First-principles data

Crystal & Functional & Remark & Result \\
\hline
MoSTe on WSe2 & r2SCAN+rVV10 & - & adhesion energy 17.87 meV/Å²; interface spacing 3.741 Å; interface dipole (ID) -0.072 eV \\
ZrSeS/antimonene bilayer & r2SCAN+rVV10 & unreliable, as it has next to no gap & adhesion energy 12.95 meV/Å²; interface spacing 3.474 Å; interface dipole (ID) 0.222 eV \\
BiOCl/PbFI bilayer & r2SCAN+rVV10 & - & adhesion energy 10.1 meV/Å²; interface spacing 3.55 Å; interface dipole (ID) 0.0178 eV \\
LaOCl/PbFI bilayer & r2SCAN+rVV10 & - & adhesion energy 9.71 meV/Å²; interface spacing 3.54 Å \\
MoSeTe/CdI2 bilayer & r2SCAN+rVV10 & - & adhesion energy 12.58 meV/Å²; interface spacing 3.898 Å; interface dipole (ID) 0.043 eV \\
PbBi2Te4/antimonene bilayer & r2SCAN+rVV10 & unreliable, as it has next to no gap & adhesion energy 13.1 meV/Å²; interface spacing 3.70 Å; interface dipole (ID) 0.0656 eV \\
antimonene/SnS2 bilayer & r2SCAN+rVV10 & unreliable, as it has next to no gap & adhesion energy 11.54 meV/Å²; interface spacing 3.61 Å; interface dipole (ID) -0.052 eV \\
PtSTe on WSe2 & r2SCAN+rVV10 & - & adhesion energy 15.97 meV/Å²; interface spacing 3.703 Å; interface dipole (ID) -0.021 eV \\
HfSe3/BiOBr bilayer & r2SCAN+rVV10 & - & adhesion energy 13.23 meV/Å²; interface spacing 3.518 Å \\
SnS on Sb2Te3 & r2SCAN+rVV10 & - & adhesion energy 18.7 meV/Å²; interface spacing 3.37 Å; interface dipole (ID) -0.0650 eV \\
InSe/GeBi2Te4 bilayer & r2SCAN+rVV10 & - & adhesion energy 12.8 meV/Å²; interface spacing 3.59 Å; interface dipole (ID) 0.0226 eV \\
MoSeTe on WSe2 & r2SCAN+rVV10 & - & adhesion energy 17.4 meV/Å²; interface spacing 3.76 Å; interface dipole (ID) -0.0487 eV \\
PbBi2Te4 on PtSTe & r2SCAN+rVV10 & unreliable, as it has next to no gap & adhesion energy 14.55 meV/Å²; interface spacing 3.652 Å; interface dipole (ID) 0.091 eV \\
phosphorene on PbBi2Te4 & r2SCAN+rVV10 & - & adhesion energy 16.51 meV/Å²; interface spacing 3.479 Å; interface dipole (ID) 0.045 eV \\
PtTeS on GaSe & r2SCAN+rVV10 & - & adhesion energy 13.83 meV/Å²; interface spacing 3.37 Å; interface dipole (ID) 0.249 eV \\
CF/PtS2 bilayer & r2SCAN+rVV10 & - & adhesion energy 13.7 meV/Å²; interface spacing 3.01 Å; interface dipole (ID) -0.0418 eV \\
ZrSe2/Mo0.25W0.75Te2 bilayer & r2SCAN+rVV10 & unreliable, as it has next to no gap & adhesion energy 15.82 meV/Å²; interface spacing 3.609 Å; interface dipole (ID) 0.221 eV \\
ScOBr/BiTeI bilayer & r2SCAN+rVV10 & - & adhesion energy 9.21 meV/Å²; interface spacing 3.62 Å; interface dipole (ID) -0.0336 eV \\
WSi2N4/MoSeTe bilayer & r2SCAN+rVV10 & - & adhesion energy 19.0 meV/Å²; interface spacing 3.57 Å; interface dipole (ID) -0.144 eV \\
WSeTe/PtSe2 bilayer & r2SCAN+rVV10 & - & adhesion energy 16.37 meV/Å²; interface spacing 3.676 Å; interface dipole (ID) -0.22 eV \\
GaSe/Mo0.25W0.75S2 bilayer & r2SCAN+rVV10 & - & adhesion energy 14.85 meV/Å²; interface spacing 3.486 Å; interface dipole (ID) -0.034 eV \\